Calculated properties

Compound; Space group; Case; Theory; Surface electron affinity (EA) [eV]
(101) AuPS4 surface; P-1, No. 2; S-terminated, with 2 S beneath, from the bulk band edges; HSE06 hybrid DFT; 4.57